Calculated properties

Task: estimate the r2SCAN result for orthorhombic Rh5WTi6 (space group Cmmm) (remark: metallic, and in good metals electrons carry most of the heat).
Answer: bulk/shear modulus ratio 3.51, longitudinal sound velocity v_L 5.56 km s⁻¹, shear-wave speed c_s 2.53 km s⁻¹, v_m 2.85 km s⁻¹, Θ_D 345 K and κ_min 0.98 W/(m·K)

Task: estimate the r2SCAN result for Cr2PdAu6 (space group C2/m) (remark: metallic, and in good metals electrons carry most of the heat).
Answer: bulk/shear modulus ratio 3.55, longitudinal sound velocity v_L 3.59 km s⁻¹, shear-wave speed c_s 1.63 km s⁻¹, v_m 1.84 km s⁻¹, Θ_D 214 K and κ_min 0.58 W/(m·K)

Task: estimate the r2SCAN+U result for orthorhombic PtCoBi2O8 (space group Cmmm).
Answer: bulk/shear modulus ratio 2.34, longitudinal sound velocity v_L 5.46 km s⁻¹, shear-wave speed c_s 2.85 km s⁻¹, v_m 3.19 km s⁻¹, Θ_D 412 K and κ_min 1.2 W/(m·K)

Task: estimate the r2SCAN result for Sc5AsP4 (space group I4/m) (remark: metallic, and in good metals electrons carry most of the heat).
Answer: bulk/shear modulus ratio 1.49, longitudinal sound velocity v_L 7.19 km s⁻¹, shear-wave speed c_s 4.28 km s⁻¹, v_m 4.74 km s⁻¹, Θ_D 528 K and κ_min 1.2 W/(m·K)

Task: estimate the r2SCAN result for Sc7P3 (space group P63mc) (remark: metallic, and in good metals electrons carry most of the heat).
Answer: bulk/shear modulus ratio 1.76, longitudinal sound velocity v_L 6.62 km s⁻¹, shear-wave speed c_s 3.77 km s⁻¹, v_m 4.19 km s⁻¹, Θ_D 461 K and κ_min 1.1 W/(m·K)

Q: What does r2SCAN give for tetragonal Lu2Ba2O5 (space group P4/mmm)?
A: The bulk/shear modulus ratio is 3.31, the longitudinal sound velocity v_L is 4.42 km s⁻¹, the shear-wave speed c_s is 2.05 km s⁻¹, the v_m is 2.31 km s⁻¹, the Θ_D is 266 K and the κ_min is 0.71 W/(m·K).

Task: estimate the r2SCAN result for Hf2ZrPd9 (space group P4/mmm) (remark: metallic, and in good metals electrons carry most of the heat).
Answer: bulk/shear modulus ratio 2.26, longitudinal sound velocity v_L 5.00 km s⁻¹, shear-wave speed c_s 2.64 km s⁻¹, v_m 2.95 km s⁻¹, Θ_D 350 K and κ_min 0.91 W/(m·K)

Q: What does r2SCAN give for Tb3NiGe2 (space group Pnma) (remark: metallic, and in good metals electrons carry most of the heat)?
A: The bulk/shear modulus ratio is 1.71, the longitudinal sound velocity v_L is 4.15 km s⁻¹, the shear-wave speed c_s is 2.38 km s⁻¹, the v_m is 2.64 km s⁻¹, the Θ_D is 279 K and the κ_min is 0.62 W/(m·K).

Q: What does r2SCAN give for cubic Cu2HfMg (space group Fm-3m) (remark: metallic, and in good metals electrons carry most of the heat)?
A: The bulk/shear modulus ratio is 1.98, the longitudinal sound velocity v_L is 4.71 km s⁻¹, the shear-wave speed c_s is 2.59 km s⁻¹, the v_m is 2.89 km s⁻¹, the Θ_D is 344 K and the κ_min is 0.88 W/(m·K).

Task: estimate the r2SCAN result for orthorhombic Ga3ScY (space group Cmcm) (remark: metallic, and in good metals electrons carry most of the heat).
Answer: bulk/shear modulus ratio 1.38, longitudinal sound velocity v_L 5.39 km s⁻¹, shear-wave speed c_s 3.27 km s⁻¹, v_m 3.61 km s⁻¹, Θ_D 393 K and κ_min 0.88 W/(m·K)

Task: estimate the r2SCAN result for Fe2Co3 (space group C2/m) (remark: metallic, and in good metals electrons carry most of the heat).
Answer: bulk/shear modulus ratio 1.76, longitudinal sound velocity v_L 6.41 km s⁻¹, shear-wave speed c_s 3.64 km s⁻¹, v_m 4.05 km s⁻¹, Θ_D 537 K and κ_min 1.5 W/(m·K)

Q: What does r2SCAN give for orthorhombic MoThB4 (space group Cmmm) (remark: metallic, and in good metals electrons carry most of the heat)?
A: The bulk/shear modulus ratio is 1.17, the longitudinal sound velocity v_L is 7.32 km s⁻¹, the shear-wave speed c_s is 4.63 km s⁻¹, the v_m is 5.09 km s⁻¹, the Θ_D is 674 K and the κ_min is 1.8 W/(m·K).